When Na2LiVO4 (Pc) is calculated with r²SCAN+rVV10, the unit cell volume is 205.3 Å³, the number of formula units Z is 2 and the volume per atom is 12.83 Å³.

When CuGaS2 (P3m1) is calculated with PET-OMat-S (machine-learned potential), the unit cell volume is 77.49 Å³, the number of formula units Z is 1 and the volume per atom is 19.37 Å³.